compound & symmetry & case & theory & remark & result \\
\hline
manganese silicide (Mn$_3$Si$_5$) & P$\bar{4}$n2, #118 & - & DFT-r2SCAN & - & Mn-3d N(E$_F$) per eV per Mn atom 0.87; Si-3p N(E$_F$) per eV per Si atom 0.046 \\
GeO$_6$SSe & P2$_1$3, #198 & - & r2SCAN+rVV10 & - & V/N 12 Å3/atom \\
praseodymium copper oxide (Pr$_2$Cu$_2$O$_5$) & Pbam, #55 & T/K = 300 & DFT-r2SCAN & - & frequency ω at which the normalized cumulative κ$_L$ reaches 50% 63 1/cm; frequency ω at which the normalized cumulative κ$_L$ reaches 90% 289 1/cm \\
O$_4$SiZn$_2$-III & Pnma, #62 & conduction-band electrons & r2SCAN + spin-orbit coupling & - & Seebeck coefficient S at T = 900 K and doping concentration 1e+18 cm⁻³ -512 μV/K; Seebeck coefficient S at T = 900 K and doping concentration 1e+19 cm⁻³ -316 μV/K; Seebeck coefficient S at T = 900 K and doping concentration 1e+20 cm⁻³ -140 μV/K \\
potassium thallium fluoride (K$_3$TlF$_6$) & P2$_1$/c, #14 & - & DFT-r2SCAN & - & zz component of the Tl electric-field-gradient tensor in its principal axis system 3.62 ×10²¹ V/m²; η of the EFG at Tl 0.32 \\
lead uranium oxide (PbUO$_4$) & C2/c, #15 & - & r2SCAN shifted to the HSE06 gap & - & RI at 589 nm (34° from the c axis) 2.19; index of refraction for b-polarized light (589 nm) 2.28; refractive index at 589 nm in a direction 20° from the a axis 2.36 \\
Bi$_2$O$_2$S$_3$Sr$_2$ & C2/m, #12 & - & DFT-HSE06 & - & calculated smallest direct gap 2.17 eV; calculated band gap in the presence of spin-orbit coupling 1.61 eV; calculated smallest same-k valence-to-conduction gap with SOC 1.72 eV \\
silver tin arsenide (AgSn$_2$As$_3$) & Cc, #9 & hole carriers & r2SCAN + spin-orbit coupling & The undoped crystal's own electrons and holes change the coefficient by 10 μV/K or more up to 10¹⁹ per cm³ at 300 K, up to 10²⁰ at 600 K and up to 10²⁰ at 900 K, and the second set's often at heavier doping and lower temperature too. Those values, of which some even have their sign reversed, hang on the overlap, and on giving electrons and holes the same relaxation time. r2SCAN can close a real gap. HSE06 gives these bands a gap of 0.04 eV & highest power factor normalised by the relaxation time at 600 K with a Seebeck coefficient of magnitude no less than 100 microvolts per K 13 ×10¹⁰ W/(m K² s); highest power factor normalised by the relaxation time at 900 K with a Seebeck coefficient of magnitude no less than 100 microvolts per K 21 ×10¹⁰ W/(m K² s) \\
NbV$_2$Pd$_6$ intermetallic & C2/m, #12 & - & DFT-r2SCAN & - & first-neighbor distance r(V–Pd) 2.66 Å; first-neighbor distance r(Nb–Pd) 2.69 Å \\
delafossite CuInO2 & R-3m & +1.2% shear strain between [0001] and [1-100] & SevenNet-0 (machine-learned potential) & - & E$_{strained}$ − E$_{unstrained}$ 0.074 meV per atom; σ$_{shear}$ 0.136 GPa \\
nickel cobalt sulfide (NiCo$_8$S$_8$) & Fm$\bar{3}$m, #225 & - & DFT-r2SCAN & With all its spins parallel, the crystal lies 1.8 meV per spin above this order in r2SCAN, which is far less than in the model. So its spins don't follow the model, and none of these values can be relied on & Curie-Weiss temperature θ$_{CW}$ -286 K \\
Cl$_2$HK$_3$ & P$\bar{3}$m1, #164 & - & PET-MAD-S 1.6+D3(BJ) (machine-learned potential) & - & lowest q = 0 optical phonon frequency ν$_{opt}$ (minus sign if imaginary) 75.26 1/cm \\
CrSTe & F$\bar{4}$3m, #216 & - & DFT-r2SCAN & - & mean on-site force constant Φ$_{ii}$ of Cr 159 N/m; mean on-site force constant Φ$_{ii}$ of Te 82 N/m; mean on-site force constant Φ$_{ii}$ of S 140 N/m \\
calcium ruthenium oxide (Ca$_4$Ru$_2$O$_9$) & P2$_1$/c, #14 & (100) slab, a half-occupied layer of Ca termination above O and CaO, from the bulk band edges & DFT-r2SCAN & - & surface EA 1.7 eV \\
lithium copper oxide (LiCuO) & I4/mmm, #139 & Cu interstitial, Δμ at the growth limit of lowest defect ΔH$_f$ & r2SCAN with HSE06 band edges & - & formation energy at the VBM for charge state +1 -0.12 eV; formation energy at the VBM for charge state 0 1.08 eV; formation energy at the VBM for charge state -1 2.92 eV \\
cubic Br$_6$Rb$_2$Sn & - & after r2SCAN+rVV10 structural relaxation & DFT-HSE06 & - & calculated electronic band gap 2.2 eV \\
alpha-AlCaF$_5$ & - & F interstitial & r2SCAN with HSE06 band edges & - & charge-state transition level (1+/0) referenced to the VBM 0.88 eV; charge-state transition level (1+/0) under the CBM 8.75 eV; charge-state transition level (0/1−) referenced to the VBM 3.06 eV; charge-state transition level (0/1−) under the CBM 6.58 eV \\
C$_{18}$H$_{10}$N$_4$ & C2/c, #15 & - & r2SCAN+rVV10 & - & formation energy relative to the convex hull 322 meV per atom; E$_{coh}$ 5.50 eV atom⁻¹; ρ 1.40 g cm⁻³ \\
fluorite-type In$_2$Pt(110) slab & - & In2Pt termination above In2Pt & DFT-r2SCAN & - & specific surface energy 1.0 J m-2 \\
iridium gold sulfide (IrAuS$_4$) & P2/m, #10 & - & PBE0 & - & V/N 19 Å3/atom \\
CoPt3Se8 & R-3m & - & r2SCAN+rVV10 & metallic, and in good metals electrons carry most of the heat & B/G 3.31; longitudinal wave speed c$_L$ 3.01 km s⁻¹; transverse elastic wave velocity v$_t$ 1.40 km s⁻¹; average speed of sound 1.57 km s⁻¹; θ$_{Debye}$ 169 K; κ$_L$,min 0.42 W/m-K \\
strontium calcium selenide (Sr$_2$CaSe$_3$) & P$\bar{3}$m1, #164 & - & DD-RSH-CAM & - & calculated E$_g$ (direct) 4.301 eV \\
Al$_2$SSe$_2$ & Cc, #9 & under biaxial strain of +1% in the (010) plane & DFT (LDA) & - & calculated electronic band gap 2.5 eV \\
NiAuIn2 & Imm2 & - & DFT-r2SCAN & - & ε$_1$ at 633 nm -4.1; imaginary part of the dielectric function at 633 nm 16 \\
potassium manganese zirconium selenide (KMnZrSe$_3$) & Cmcm, #63 & - & DFT-HSE06 & - & calculated electronic band gap 0.0 eV \\
Zr$_6$MnAl$_2$ intermetallic & P$\bar{6}$2m, #189 & - & DFT-r2SCAN & - & modulus of elasticity in shear 46.2 GPa; E-modulus 118 GPa; Poisson ratio (ν) 0.28; ρ 5.85 g cm⁻³; incompressibility K 87.0 GPa; A^U 0.33 \\
BeIn2Se4 & I-42m & - & r2SCAN+rVV10 & - & phonon cutoff frequency 499 1/cm; frequency of the uppermost LO branch as q → 0 495 1/cm; average phonon frequency 184 1/cm; Debye temperature from the mean lattice vibrational frequency 354 K; largest phonon band gap 149 1/cm; vibrational zero-point energy 34.3 meV per atom \\
iron bismuth oxide (FeBiO$_4$) & Cmmm, #65 & - & r2SCAN+rVV10 & - & calculated electronic band gap 0.0 eV \\
Sr3O(CO4) & I4/mcm & N on O's site, site 16l at 0.12 0.62 0.33 & r2SCAN with HSE06 band edges & - & zero-phonon transition energy for electron capture by the q = 0 defect 4.27 eV; Franck–Condon shift for electron capture at charge 0 1.26 eV; average vibrational quantum for electron capture by a centre of charge 0 78 meV; configuration-coordinate crossing-point barrier for electron capture by the 0 charge state 1.80 eV; PL band maximum ħω_max for radiative capture of a CBM electron in charge state 0 3.01 eV; emission FWHM at 300 K for electron capture in charge state 0 0.77 eV \\
copper ruthenium oxide (CuRu$_3$O$_{12}$) & R3c, #161 & - & r2SCAN+U & the magnetic order is undecided & largest atomic magnetic moment 0.15 μ_B; saturation magnetic polarisation J$_s$ 0.039 T \\
lead tungsten oxide (Pb$_2$WO$_5$) & C2/m, #12 & - & DFT-HSE06 & - & ion-clamped dielectric constant 4.03; index of refraction (n) 2.01; birefringence 0.105; below-bandgap Fresnel reflectance 0.112; electronic polarizability 16.9 Å³ per formula unit \\
LiMn$_3$S$_4$Se$_2$ & P$\bar{3}$m1, #164 & - & r2SCAN+rVV10 & - & ε$_1$ at 633 nm 5.7; imaginary part of the dielectric function at 633 nm 12 \\